Calculated properties

rhombohedral Ge3AsO4F3 (space group R3); DFT-PBEsol; cell volume V (hexagonal axes, Z = 3): 571.4 Å³
CuAu-ordered In0.5Ga0.5P; PET-OMAD-S (machine-learned potential); cell volume V (4 atoms): 90.58 Å³
rhombohedral C3H18N3Na3O9S3 (space group R-3); r2SCAN+rVV10; volume of the unit cell (hexagonal axes, 234 atoms): 2473 Å³
orthorhombic barium zinc oxysulfide (space group Cmcm); MS2; conventional cell volume: 309.3 Å³; number of atoms in the cell: 16; volume per atom: 19.33 Å³